DFT results

1. rock-salt GaN (space group Fm-3m): vdW-DF3-opt2 volume of the conventional unit cell (8 atoms) 76.46 Å³
2. AlTaO4 (space group Cmc21): r²SCAN volume of the conventional unit cell (24 atoms) 284.7 Å³, volume per atom 11.86 Å³
3. trigonal BaCu₃ (space group P3̄): r²SCAN volume of the conventional unit cell 188.8 Å³, number of atoms in the cell 8, volume per atom 23.60 Å³
4. tetragonal Al₄F₁₇Rb₅ (space group P4/mmm): r²SCAN volume of the conventional unit cell 377.8 Å³, number of formula units Z 1, volume per atom 14.53 Å³
5. tetragonal AlIn₂O₆Sc (space group P4/mmm): GGA-PBE volume of the conventional unit cell 118.8 Å³, number of atoms in the cell 10
6. trigonal C₄Si₃V (space group P3m1): rev-vdW-DF2 volume of the conventional unit cell (8 atoms) 85.77 Å³
7. trigonal AlN₆Sc₅ (space group P31m): GGA-PBEsol volume of the conventional unit cell (Z = 1) 152.0 Å³, volume per atom 12.67 Å³
8. tetragonal HfPb₄Pd₁₅ (space group P4/mmm): r²SCAN volume of the conventional unit cell (20 atoms) 333.2 Å³